First-principles data

* Mo$_{5}$V$_{6}$Si [Immm, no. 71]: r²SCAN energy above the convex hull 53 meV atom⁻¹, cohesive energy (E$_{coh}$) 5.28 eV/atom, N(E$_{F}$) 0.60 per eV per atom, Sommerfeld parameter γ from the bare DOS at E$_{F}$ 17.2 mJ/(mol K²), crystallographic density D$_{x}$ 8.00 g/cm³
* Mn2AgAu8 [C2/m]: r²SCAN energy above the convex hull 20 meV atom⁻¹, cohesive energy (E$_{coh}$) 3.51 eV/atom, N(E$_{F}$) 0.32 per eV per atom, Sommerfeld parameter γ from the bare DOS at E$_{F}$ 8.2 mJ/(mol K²), crystallographic density D$_{x}$ 15.8 g/cm³, heat of formation with spin-orbit effects included -0.176 eV/atom
* TaNbAu [P21/m]: r²SCAN energy above the convex hull 29 meV atom⁻¹, cohesive energy (E$_{coh}$) 6.07 eV/atom, N(E$_{F}$) 0.67 per eV per atom, Sommerfeld parameter γ from the bare DOS at E$_{F}$ 4.74 mJ/(mol K²), crystallographic density D$_{x}$ 14.78 g/cm³, heat of formation with spin-orbit effects included -0.156 eV/atom
* GaZnCuMg$_{3}$Y$_{3}$ [P-6, no. 174]: r²SCAN energy above the convex hull 4 meV atom⁻¹, cohesive energy (E$_{coh}$) 3.24 eV/atom, N(E$_{F}$) 0.67 per eV per atom, Sommerfeld parameter γ from the bare DOS at E$_{F}$ 14.22 mJ/(mol K²), crystallographic density D$_{x}$ 4.48 g/cm³
* orthorhombic perovskite ScTbO$_{3}$: r²SCAN phonon entropy S$_{ph}$(50 K) 7.5 J/(mol K), phonon entropy S$_{ph}$(100 K) 25.5 J/(mol K), phonon entropy S$_{ph}$(200 K) 66.0 J/(mol K), phonon entropy S$_{ph}$(298 K) 101.5 J/(mol K), phonon entropy S$_{ph}$(600 K) 178.0 J/(mol K), phonon entropy S$_{ph}$(1000 K) 239.5 J/(mol K)
* co-substituted AgIn (Pt on 4/10 Ag sites, Sb on 4/10 In sites): r²SCAN (remark: it fails the test of stability) relative volume change upon formation from the pure elements -5.37 %, formation energy -0.206 eV/atom, decomposition energy (compound minus competing phases) 0.17 eV/atom
* Ti5IrPt4 [P4/mmm]: r²SCAN energy above the convex hull 23 meV atom⁻¹, cohesive energy (E$_{coh}$) 6.30 eV/atom, N(E$_{F}$) 0.64 per eV per atom, Sommerfeld parameter γ from the bare DOS at E$_{F}$ 15.0 mJ/(mol K²), crystallographic density D$_{x}$ 13.16 g/cm³, heat of formation with spin-orbit effects included -0.963 eV/atom
* GaNb$_{2}$C MAX phase [P6$_{3}$/mmc, no. 194], biaxially strained by -1.2% in the (11-20) plane: PBEsol+DMFT γ 4.580 mJ/(mol K²)
* Ni$_{3}$Se$_{4}$O$_{2}$ [R3, no. 146]: PBEsol+DMFT γ 12.249 mJ/(mol K²)
* NpTl$_{2}$KCl$_{8}$ [P2/m, no. 10]: r2SCAN+rVV10 energy above the convex hull 112 meV atom⁻¹, cohesive energy (E$_{coh}$) 3.45 eV/atom, N(E$_{F}$) 0.09 per eV per atom, Sommerfeld parameter γ from the bare DOS at E$_{F}$ 2.5 mJ/(mol K²), crystallographic density D$_{x}$ 4.12 g/cm³, heat of formation with spin-orbit effects included -1.668 eV/atom
* AuPd$_{3}$Sr$_{6}$ [P2$_{1}$/m, no. 11]: r²SCAN energy above the convex hull 55 meV atom⁻¹, cohesive energy (E$_{coh}$) 3.17 eV/atom, N(E$_{F}$) 0.47 per eV per atom, Sommerfeld parameter γ from the bare DOS at E$_{F}$ 11.0 mJ/(mol K²), crystallographic density D$_{x}$ 5.08 g/cm³, heat of formation with spin-orbit effects included -0.517 eV/atom
* Sn$_{2}$Ti$_{2}$Sc$_{2}$O [I4/mmm, no. 139]: r²SCAN energy above the convex hull 83 meV atom⁻¹, cohesive energy (E$_{coh}$) 5.09 eV/atom, N(E$_{F}$) 0.55 per eV per atom, Sommerfeld parameter γ from the bare DOS at E$_{F}$ 9.17 mJ/(mol K²), crystallographic density D$_{x}$ 5.59 g/cm³, heat of formation with spin-orbit effects included -1.264 eV/atom
* Ni$_{2}$LuO$_{4}$ [Fd-3m, no. 227]: r²SCAN energy above the convex hull 160 meV atom⁻¹, cohesive energy (E$_{coh}$) 5.53 eV/atom, N(E$_{F}$) 0.53 per eV per atom, Sommerfeld parameter γ from the bare DOS at E$_{F}$ 8.82 mJ/(mol K²), crystallographic density D$_{x}$ 7.56 g/cm³
* Ag2HgGeTe2Se2 [C2]: r2SCAN+rVV10 C$_{v}$(50 K) 102.4 J/(mol K), C$_{v}$(100 K) 156.0 J/(mol K), C$_{v}$(200 K) 185.6 J/(mol K), C$_{v}$(298 K) 192.8 J/(mol K), C$_{v}$(600 K) 197.6 J/(mol K), C$_{v}$(1000 K) 199.2 J/(mol K)
* Cs3Pu2O7 [I4/mmm]: r²SCAN energy above the convex hull 90 meV atom⁻¹, cohesive energy (E$_{coh}$) 4.87 eV/atom, N(E$_{F}$) 0.27 per eV per atom, Sommerfeld parameter γ from the bare DOS at E$_{F}$ 7.6 mJ/(mol K²), crystallographic density D$_{x}$ 7.36 g/cm³, heat of formation with spin-orbit effects included -2.569 eV/atom
* CuCoY$_{4}$S$_{2}$ [Amm2, no. 38]: PBEsol+DMFT γ 13.904 mJ/(mol K²)